LiZrRuGe in F-43m | anisotropic Eliashberg theory in PBEsol | Tc obtained by solving the anisotropic Eliashberg equations: 10.7 K
SrAsH in Cmcm | anisotropic Eliashberg theory in PBEsol | Tc obtained by solving the anisotropic Eliashberg equations: 4.7 K